{"compound": "K2C2O5", "space_group": "Pmc21", "method": "r²SCAN", "density ρ [g/cm^3]": 2.38, "cohesive energy of the solid [eV per atom]": 5.21}
{"compound": "Pd2AgSn", "space_group": "P-6m2", "method": "DFT-LDA", "near-Fermi-level density of states (DOS, window half-width ≈ 0.2 eV) [states/eV per atom]": 0.367, "⟨vF⟩ [10⁵ m/s]": 6.601}
{"compound": "K12Fe24O41", "space_group": "P2/m", "method": "r2SCAN+U", "ΔHf [eV per atom]": -1.7}
{"compound": "LiMn2AgAs2 (lithium manganese silver arsenide)", "space_group": "P4222", "method": "r²SCAN", "density ρ [g/cm^3]": 5.51, "formation energy ΔEcp relative to the most competing phases [meV/atom]": 42, "cohesive energy of the solid [eV per atom]": 3.21}
{"compound": "intermetallic CeCo2Al6", "space_group": "Pmma", "method": "r²SCAN", "density ρ [g/cm^3]": 4.72, "cohesive energy of the solid [eV per atom]": 4.19, "electronic DOS g(EF) [per eV per atom]": 0.66}
{"compound": "Pt2Be2Si (platinum beryllium silicide)", "space_group": "P3m1", "method": "r²SCAN", "line resistivity at 8 nm linewidth and 300 K (square cross-section, r2SCAN) [uOhm cm]": 25.3}
{"compound": "cubic WCaBa2O6", "method": "GGA-PBE", "density ρ [g/cm^3]": 6.51, "cohesive energy of the solid [eV per atom]": 6.09}
{"compound": "rock-salt ScSb", "space_group": "Fm-3m", "method": "r²SCAN", "width of the hyperbolic energy window [eV]": 0.00, "C* value in CIELAB colour space": 1, "L* value": 72, "color coordinate a*": 1, "b*": -1, "lowest principal plasma energy [eV]": 2.64}